Computed values

| compound | symmetry | functional | density [g/cm³] | decomposition energy (negative if stable) [meV/atom] |
|---|---|---|---|---|
| monoclinic DySCl | P2₁/c | r2SCAN+rVV10 | 5.29 | -2 |